vanadium antimonate (VSbO<sub>4</sub>) in Pbcn by r²SCAN → density 4.87 g/cm³, cohesive energy 5.11 eV/atom [experimental value: VSbO4 (P42/mnm): density 5980 kg/m³]